DFT results

ZrTi5Ir6 in Immm | r2SCAN meta-GGA | plasma energy 3.50 eV | √⟨v_F²⟩ 3.35 ×10⁵ m/s | product of electrical resistivity ρ and carrier mean free path λ 15.6 ×10⁻¹⁶ Ω m² | lowest free-carrier plasma energy 3.31 eV | maximum plasma frequency 3.67 eV | electrical resistivity times electron mean free path (ρ·λ) for transport along the best axis 12.1 ×10⁻¹⁶ Ω m²
Al<sub>2</sub>CoFe<sub>2</sub>PtTi<sub>2</sub> in P-4m2, no. 115 | r2SCAN meta-GGA | plasma energy 3.44 eV | √⟨v_F²⟩ 4.24 ×10⁵ m/s | product of electrical resistivity ρ and carrier mean free path λ 18.7 ×10⁻¹⁶ Ω m² | lowest free-carrier plasma energy 3.11 eV | maximum plasma frequency 4.02 eV | electrical resistivity times electron mean free path (ρ·λ) for transport along the best axis 14.5 ×10⁻¹⁶ Ω m²
Al<sub>9</sub>Hf<sub>2</sub>Ir<sub>3</sub> in Cmcm, no. 63 | r2SCAN meta-GGA | plasma energy 1.31 eV | √⟨v_F²⟩ 3.38 ×10⁵ m/s | product of electrical resistivity ρ and carrier mean free path λ 106 ×10⁻¹⁶ Ω m² | lowest free-carrier plasma energy 1.22 eV | maximum plasma frequency 1.44 eV | electrical resistivity times electron mean free path (ρ·λ) for transport along the best axis 87.8 ×10⁻¹⁶ Ω m²
AsSn<sub>5</sub>Te<sub>4</sub> in I4/mmm, no. 139 | r²SCAN+rVV10 | plasma energy 3.31 eV | √⟨v_F²⟩ 5.99 ×10⁵ m/s | product of electrical resistivity ρ and carrier mean free path λ 28.1 ×10⁻¹⁶ Ω m² | lowest free-carrier plasma energy 2.56 eV | maximum plasma frequency 3.63 eV | electrical resistivity times electron mean free path (ρ·λ) for transport along the best axis 23.8 ×10⁻¹⁶ Ω m²
AgAu<sub>7</sub>In<sub>2</sub>Sb<sub>2</sub> in C2/m, no. 12 | r2SCAN meta-GGA | plasma energy 5.33 eV | √⟨v_F²⟩ 8.15 ×10⁵ m/s | product of electrical resistivity ρ and carrier mean free path λ 15.6 ×10⁻¹⁶ Ω m² | lowest free-carrier plasma energy 3.59 eV | maximum plasma frequency 6.32 eV | electrical resistivity times electron mean free path (ρ·λ) for transport along the best axis 11.9 ×10⁻¹⁶ Ω m²
BCuTi in Cmcm, no. 63 | r2SCAN meta-GGA | plasma energy 3.78 eV | √⟨v_F²⟩ 4.20 ×10⁵ m/s | product of electrical resistivity ρ and carrier mean free path λ 16.0 ×10⁻¹⁶ Ω m² | lowest free-carrier plasma energy 1.93 eV | maximum plasma frequency 4.60 eV | electrical resistivity times electron mean free path (ρ·λ) for transport along the best axis 10.4 ×10⁻¹⁶ Ω m²
Nb2PdPt9 in P4/mmm | r2SCAN meta-GGA | plasma energy 3.49 eV | √⟨v_F²⟩ 3.60 ×10⁵ m/s | product of electrical resistivity ρ and carrier mean free path λ 17.0 ×10⁻¹⁶ Ω m² | lowest free-carrier plasma energy 2.32 eV | maximum plasma frequency 3.95 eV | electrical resistivity times electron mean free path (ρ·λ) for transport along the best axis 13.9 ×10⁻¹⁶ Ω m²
WNi6Cu in P4/mmm | r2SCAN meta-GGA | plasma energy 2.89 eV | √⟨v_F²⟩ 2.46 ×10⁵ m/s | product of electrical resistivity ρ and carrier mean free path λ 17.2 ×10⁻¹⁶ Ω m² | lowest free-carrier plasma energy 2.16 eV | maximum plasma frequency 3.19 eV | electrical resistivity times electron mean free path (ρ·λ) for transport along the best axis 15.1 ×10⁻¹⁶ Ω m²
AlV<sub>2</sub>W in P4/mmm, no. 123 | r2SCAN meta-GGA | plasma energy 3.48 eV | √⟨v_F²⟩ 2.90 ×10⁵ m/s | product of electrical resistivity ρ and carrier mean free path λ 13.6 ×10⁻¹⁶ Ω m² | lowest free-carrier plasma energy 3.20 eV | maximum plasma frequency 3.98 eV | electrical resistivity times electron mean free path (ρ·λ) for transport along the best axis 11.9 ×10⁻¹⁶ Ω m²
CuLaPd<sub>2</sub> in R-3m, no. 166 | r2SCAN meta-GGA | plasma energy 4.60 eV | √⟨v_F²⟩ 6.10 ×10⁵ m/s | product of electrical resistivity ρ and carrier mean free path λ 14.8 ×10⁻¹⁶ Ω m² | lowest free-carrier plasma energy 3.53 eV | maximum plasma frequency 5.05 eV | electrical resistivity times electron mean free path (ρ·λ) for transport along the best axis 12.6 ×10⁻¹⁶ Ω m²
YCuZn3 in Cmcm | r2SCAN meta-GGA | plasma energy 6.13 eV | √⟨v_F²⟩ 6.90 ×10⁵ m/s | product of electrical resistivity ρ and carrier mean free path λ 9.64 ×10⁻¹⁶ Ω m² | lowest free-carrier plasma energy 5.56 eV | maximum plasma frequency 6.48 eV | electrical resistivity times electron mean free path (ρ·λ) for transport along the best axis 8.64 ×10⁻¹⁶ Ω m²
Bi<sub>2</sub>PdSr in Cmcm, no. 63 | r²SCAN+rVV10 | plasma energy 3.97 eV | √⟨v_F²⟩ 6.98 ×10⁵ m/s | product of electrical resistivity ρ and carrier mean free path λ 23.1 ×10⁻¹⁶ Ω m² | lowest free-carrier plasma energy 2.38 eV | maximum plasma frequency 5.05 eV | electrical resistivity times electron mean free path (ρ·λ) for transport along the best axis 15.3 ×10⁻¹⁶ Ω m²
AsLa<sub>5</sub>NSb<sub>2</sub> in P4/mmm, no. 123 | r²SCAN+rVV10 | plasma energy 2.90 eV | √⟨v_F²⟩ 3.76 ×10⁵ m/s | product of electrical resistivity ρ and carrier mean free path λ 23.6 ×10⁻¹⁶ Ω m² | lowest free-carrier plasma energy 1.54 eV | maximum plasma frequency 3.38 eV | electrical resistivity times electron mean free path (ρ·λ) for transport along the best axis 17.9 ×10⁻¹⁶ Ω m²
Au<sub>5</sub>Pd<sub>6</sub>Te in Immm, no. 71 | r2SCAN meta-GGA | plasma energy 4.15 eV | √⟨v_F²⟩ 5.91 ×10⁵ m/s | product of electrical resistivity ρ and carrier mean free path λ 17.8 ×10⁻¹⁶ Ω m² | lowest free-carrier plasma energy 3.86 eV | maximum plasma frequency 4.51 eV | electrical resistivity times electron mean free path (ρ·λ) for transport along the best axis 16.4 ×10⁻¹⁶ Ω m²
AsSc<sub>4</sub>Se<sub>2</sub>Si in P2/m, no. 10 | r2SCAN meta-GGA | plasma energy 3.74 eV | √⟨v_F²⟩ 6.54 ×10⁵ m/s | product of electrical resistivity ρ and carrier mean free path λ 23.2 ×10⁻¹⁶ Ω m² | lowest free-carrier plasma energy 3.57 eV | maximum plasma frequency 3.83 eV | electrical resistivity times electron mean free path (ρ·λ) for transport along the best axis 22.3 ×10⁻¹⁶ Ω m²
RhInGa in Pnma | r2SCAN meta-GGA | plasma energy 4.75 eV | √⟨v_F²⟩ 6.97 ×10⁵ m/s | product of electrical resistivity ρ and carrier mean free path λ 15.8 ×10⁻¹⁶ Ω m² | lowest free-carrier plasma energy 3.79 eV | maximum plasma frequency 6.06 eV | electrical resistivity times electron mean free path (ρ·λ) for transport along the best axis 10.2 ×10⁻¹⁶ Ω m²
AsGeIr<sub>2</sub> in Pmc2<sub>1</sub>, no. 26 | r2SCAN meta-GGA | plasma energy 3.70 eV | √⟨v_F²⟩ 7.13 ×10⁵ m/s | product of electrical resistivity ρ and carrier mean free path λ 26.2 ×10⁻¹⁶ Ω m² | lowest free-carrier plasma energy 2.62 eV | maximum plasma frequency 4.87 eV | electrical resistivity times electron mean free path (ρ·λ) for transport along the best axis 15.0 ×10⁻¹⁶ Ω m²
BaAu3Ga in I4mm | r2SCAN meta-GGA | plasma energy 4.08 eV | √⟨v_F²⟩ 6.07 ×10⁵ m/s | product of electrical resistivity ρ and carrier mean free path λ 20.0 ×10⁻¹⁶ Ω m² | lowest free-carrier plasma energy 3.41 eV | maximum plasma frequency 4.37 eV | electrical resistivity times electron mean free path (ρ·λ) for transport along the best axis 18.0 ×10⁻¹⁶ Ω m²
Au<sub>6</sub>BaSb<sub>2</sub> in P4/mmm, no. 123 | r2SCAN meta-GGA | plasma energy 4.56 eV | √⟨v_F²⟩ 8.52 ×10⁵ m/s | product of electrical resistivity ρ and carrier mean free path λ 21.2 ×10⁻¹⁶ Ω m² | lowest free-carrier plasma energy 4.11 eV | maximum plasma frequency 4.77 eV | electrical resistivity times electron mean free path (ρ·λ) for transport along the best axis 19.8 ×10⁻¹⁶ Ω m²
ordered Pd<sub>2</sub>Sb<sub>0.5</sub>As<sub>0.5</sub> in Cmc2<sub>1</sub>, no. 36 | r2SCAN meta-GGA | plasma energy 3.29 eV | √⟨v_F²⟩ 5.14 ×10⁵ m/s | product of electrical resistivity ρ and carrier mean free path λ 24.2 ×10⁻¹⁶ Ω m² | lowest free-carrier plasma energy 3.25 eV | maximum plasma frequency 3.33 eV | electrical resistivity times electron mean free path (ρ·λ) for transport along the best axis 23.4 ×10⁻¹⁶ Ω m²
In<sub>5</sub>NbSc<sub>6</sub> in Cmmm, no. 65 | r2SCAN meta-GGA | plasma energy 2.34 eV | √⟨v_F²⟩ 2.54 ×10⁵ m/s | product of electrical resistivity ρ and carrier mean free path λ 24.9 ×10⁻¹⁶ Ω m² | lowest free-carrier plasma energy 2.15 eV | maximum plasma frequency 2.61 eV | electrical resistivity times electron mean free path (ρ·λ) for transport along the best axis 20.7 ×10⁻¹⁶ Ω m²
Rh2TaGe in Cmcm | r2SCAN meta-GGA | plasma energy 3.75 eV | √⟨v_F²⟩ 5.14 ×10⁵ m/s | product of electrical resistivity ρ and carrier mean free path λ 18.5 ×10⁻¹⁶ Ω m² | lowest free-carrier plasma energy 2.37 eV | maximum plasma frequency 4.60 eV | electrical resistivity times electron mean free path (ρ·λ) for transport along the best axis 12.1 ×10⁻¹⁶ Ω m²
NiPSe<sub>4</sub> in C2/m, no. 12 | r²SCAN+rVV10 | plasma energy 2.70 eV | √⟨v_F²⟩ 3.49 ×10⁵ m/s | product of electrical resistivity ρ and carrier mean free path λ 25.2 ×10⁻¹⁶ Ω m² | lowest free-carrier plasma energy 1.94 eV | maximum plasma frequency 3.31 eV | electrical resistivity times electron mean free path (ρ·λ) for transport along the best axis 18.3 ×10⁻¹⁶ Ω m²
Al<sub>7</sub>CaCuLa in P4mm, no. 99 | r2SCAN meta-GGA | plasma energy 3.21 eV | √⟨v_F²⟩ 5.45 ×10⁵ m/s | product of electrical resistivity ρ and carrier mean free path λ 29.6 ×10⁻¹⁶ Ω m² | lowest free-carrier plasma energy 1.85 eV | maximum plasma frequency 3.71 eV | electrical resistivity times electron mean free path (ρ·λ) for transport along the best axis 23.1 ×10⁻¹⁶ Ω m²
InS<sub>2</sub>Te in R-3m, no. 166 | r²SCAN+rVV10 | plasma energy 3.60 eV | √⟨v_F²⟩ 6.15 ×10⁵ m/s | product of electrical resistivity ρ and carrier mean free path λ 24.6 ×10⁻¹⁶ Ω m² | lowest free-carrier plasma energy 1.82 eV | maximum plasma frequency 4.22 eV | electrical resistivity times electron mean free path (ρ·λ) for transport along the best axis 18.4 ×10⁻¹⁶ Ω m²
Ca<sub>2</sub>Ni<sub>4</sub>P<sub>3</sub>Si in P4mm, no. 99 | r2SCAN meta-GGA | plasma energy 4.18 eV | √⟨v_F²⟩ 4.31 ×10⁵ m/s | product of electrical resistivity ρ and carrier mean free path λ 12.7 ×10⁻¹⁶ Ω m² | lowest free-carrier plasma energy 3.99 eV | maximum plasma frequency 4.53 eV | electrical resistivity times electron mean free path (ρ·λ) for transport along the best axis 11.0 ×10⁻¹⁶ Ω m²
Ta3Fe2Ru in P4/mmm | r2SCAN meta-GGA | plasma energy 4.24 eV | √⟨v_F²⟩ 4.24 ×10⁵ m/s | product of electrical resistivity ρ and carrier mean free path λ 12.6 ×10⁻¹⁶ Ω m² | lowest free-carrier plasma energy 3.07 eV | maximum plasma frequency 4.72 eV | electrical resistivity times electron mean free path (ρ·λ) for transport along the best axis 10.1 ×10⁻¹⁶ Ω m²
Al<sub>2</sub>Hf<sub>2</sub>Pt in P4/mbm, no. 127 | r2SCAN meta-GGA | plasma energy 2.46 eV | √⟨v_F²⟩ 3.56 ×10⁵ m/s | product of electrical resistivity ρ and carrier mean free path λ 31.5 ×10⁻¹⁶ Ω m² | lowest free-carrier plasma energy 2.29 eV | maximum plasma frequency 2.75 eV | electrical resistivity times electron mean free path (ρ·λ) for transport along the best axis 27.0 ×10⁻¹⁶ Ω m²
AgScTi in P4/nmm, no. 129 | r2SCAN meta-GGA | plasma energy 2.61 eV | √⟨v_F²⟩ 2.56 ×10⁵ m/s | product of electrical resistivity ρ and carrier mean free path λ 20.7 ×10⁻¹⁶ Ω m² | lowest free-carrier plasma energy 2.57 eV | maximum plasma frequency 2.62 eV | electrical resistivity times electron mean free path (ρ·λ) for transport along the best axis 19.4 ×10⁻¹⁶ Ω m²
CeFe9Si4 in I4/mcm | r2SCAN meta-GGA | plasma energy 2.52 eV | √⟨v_F²⟩ 2.10 ×10⁵ m/s | product of electrical resistivity ρ and carrier mean free path λ 20.1 ×10⁻¹⁶ Ω m² | lowest free-carrier plasma energy 2.35 eV | maximum plasma frequency 2.82 eV | electrical resistivity times electron mean free path (ρ·λ) for transport along the best axis 16.4 ×10⁻¹⁶ Ω m²
Au<sub>3</sub>LaSn in Cmcm, no. 63 | r2SCAN meta-GGA | plasma energy 4.85 eV | √⟨v_F²⟩ 6.92 ×10⁵ m/s | product of electrical resistivity ρ and carrier mean free path λ 15.3 ×10⁻¹⁶ Ω m² | lowest free-carrier plasma energy 3.62 eV | maximum plasma frequency 5.65 eV | electrical resistivity times electron mean free path (ρ·λ) for transport along the best axis 11.1 ×10⁻¹⁶ Ω m²
HfLa<sub>2</sub>Mg in P4/mmm, no. 123 | r2SCAN meta-GGA | plasma energy 3.87 eV | √⟨v_F²⟩ 4.15 ×10⁵ m/s | product of electrical resistivity ρ and carrier mean free path λ 14.5 ×10⁻¹⁶ Ω m² | lowest free-carrier plasma energy 2.75 eV | maximum plasma frequency 4.33 eV | electrical resistivity times electron mean free path (ρ·λ) for transport along the best axis 11.8 ×10⁻¹⁶ Ω m²